At the r2SCAN+rVV10 level, a (0 1 0)-oriented orthorhombic Tb(SO3)Cl surface [No. 62] (remark: 4f levels left out) shows an E_vac − E_CBM (semilocal DFT) of 2.07 eV and a surface IE (semilocal DFT) of 7.31 eV. According to r2SCAN+rVV10, a (0 0 1)-oriented tetragonal lutetium oxide iodide surface [No. 129] has an E_vac − E_CBM (semilocal DFT) of 2.78 eV and a surface IE (semilocal DFT) of 6.42 eV.